[r2SCAN+rVV10] Ti3Tl3I14 (P-1) (remark: the magnetic order is undecided): net magnetic moment μ = 0.1 μB/atom
[r2SCAN+rVV10] KBr3 (Pbca): ρ = 3.52 g/cc, formation energy ΔE_cp relative to the most competing phases = 13 meV per atom, atomisation energy per atom = 2.37 eV/atom